Simulation summary

compound, symmetry, method, result
antiperovskite Ni3CdC, -, DFT-r2SCAN, cell volume V 55.95 Å³; number of formula units Z 1
monoclinic Ge8Si7C, Cm, GFN1-xTB (tight binding), cell volume V (Z = 2) 683.7 Å³; volume per atom 21.37 Å³
AlCuSSe, C2/m, DFT-HSE06, volume of the conventional unit cell (16 atoms) 293.2 Å³; volume per atom 18.32 Å³
trigonal MnUCl6, P-31c, r2SCAN+U+rVV10, unit-cell volume (16 atoms) 441.9 Å³
monoclinic rubidium tetraiodozincate (Rb2ZnI4), P21/m, DFT-r2SCAN, cell volume (14 atoms) 625.7 Å³
Ga3AlAs4, Amm2, RPBE+D3, volume of the conventional unit cell (16 atoms) 373.5 Å³
tetragonal HfPd, P4/nmm, PBEsol+SOC, unit-cell volume (Z = 2) 70.75 Å³; volume per atom 17.69 Å³
monoclinic Ca2AuP, Cm, r2SCAN+rVV10, unit cell volume 211.9 Å³; number of atoms in the cell 8